First-principles data

TiPtNiZn [I4̄m2] was studied in MACE-MPA-0 (machine-learned potential), where its unit cell volume equals 111.3 Å³ and its number of atoms in the cell equals 8.